Computed values

| crystal | space group | theory | result | expt. |
|---|---|---|---|---|
| monoclinic InGeTe3 | #11 | r²SCAN+rVV10 | energy above hull (E_hull) 109 meV per atom; cohesive energy E_c 3.00 eV/atom; N(E_F) 0.30 per eV per atom; bare Sommerfeld coefficient 3.50 mJ/(mol K²); volumetric mass density 6.13 g/cm3; ΔE_f with SOC -0.157 eV/atom | - |
| orthorhombic Co3B | #62 | PBEsol+DMFT | γ_el 41.12 mJ/(mol K²) | Sommerfeld coefficient = 21.148 mJ/(mol K²) |